Simulation summary

A neutral Vac_O center (next to 1 Co and 2 Mn) in a sheet of Mn2CoO6 (27-atom supercell) was studied in HSE06 (remark: not the ground state; doubtful: the cell's symmetry or starting geometry may have kept it from a lower structure), where its vertical height h between the lowest and highest atoms equals 1.971 Å, its average nearest-neighbor outward relaxation at the defect site equals 0.124 Å and its maximum displacement of a host atom from its unrelaxed position equals 0.174 Å.